C₁₆H₁₈O₂ (space group Fdd2, No. 43)
functional: r2SCAN+rVV10
conventional cell volume: 2546 Å³
number of atoms in the cell: 288